DFT results

Compound  Symmetry  Method  Result
tetragonal SrEuAg₂S₂F₂  P4mm, No. 99  r2SCAN  cell volume V 148.8 Å³; number of formula units Z 1; volume per atom 18.60 Å³
rhombohedral Ca₂AuN  R3m, No. 160  r2SCAN  cell volume V (hexagonal axes, 12 atoms) 242.7 Å³; volume per atom 20.22 Å³
cubic AgS₂  Pa3̄, No. 205  r2SCAN  cell volume V 237.4 Å³; number of atoms in the cell 12
rhombohedral Zr₃HfO₈  R3̄m, No. 166  revPBE  cell volume V (hexagonal axes) 408.4 Å³; number of formula units Z 3
monoclinic BiAlO₃  P2₁, No. 4  r2SCAN  cell volume V (10 atoms) 147.4 Å³
Sr3Cu2Ga4  C2/m  r2SCAN  cell volume V (18 atoms) 441.0 Å³
orthorhombic CoNi₂Ga₂Ge  Cmmm, No. 65  r2SCAN  cell volume V (12 atoms) 165.1 Å³
rhombohedral Rb₂BaP₂O₇  R3̄m, No. 166  HSE06  cell volume V (hexagonal axes) 697.3 Å³; number of atoms in the cell 36; volume per atom 19.37 Å³
wurtzite AlSb  -  PBEsol  cell volume V (4 atoms) 116.5 Å³; volume per atom 29.13 Å³
orthorhombic Co₂PdCu₃Sn₂  Fmmm, No. 69  PET-OMat-S (machine-learned potential)  cell volume V (Z = 8) 914.3 Å³
cubic GdNi₃Co₄O₁₂  Im3̄, No. 204  r2SCAN  cell volume V 356.8 Å³; number of formula units Z 2
Sr2ScSbO6  Fm-3m  LDA  cell volume V (Z = 4) 510.2 Å³